First-principles data

ZrB₁₂ (Fm3̄m, cubic) / isotropic Eliashberg theory in PBEsol / isotropic Migdal–Eliashberg critical temperature 3.0 K; vs experimental value: superconducting temperature 5.82 K